DFT results

When Zr2ON2 (C2) is calculated with r2SCAN meta-GGA, the unit cell volume (Z = 8) is 516.0 Å³.
We ran r2SCAN meta-GGA on SiSn (Pmna) and found that its cell volume V is 212.8 Å³ and its number of formula units Z is 4.
When Tl4TiS4 (P-1) is calculated with r2SCAN+rVV10, the unit-cell volume (18 atoms) is 504.0 Å³.
When D03 Fe3Ni is calculated with EAM (force field), the unit cell volume (Z = 4) is 187.0 Å³ and the volume per atom is 11.69 Å³.
We ran MACE-MPA-0 (machine-learned potential) on ZrTiNb2Ge2 (Fmm2) and found that its cell volume is 433.6 Å³, its number of atoms in the cell is 24 and its volume per atom is 18.07 Å³.
We ran GGA-PBEsol on WCo3Al2 (P4/mmm) and found that its volume of the conventional unit cell (6 atoms) is 70.09 Å³.
We ran GGA-PBE on thortveitite-type In2Ge2O7 (C2/m) and found that its cell volume V is 296.8 Å³ and its number of formula units Z is 2.
We ran r2SCAN meta-GGA on Ga2HfO3 (P21/c) and found that its conventional cell volume (72 atoms) is 959.0 Å³.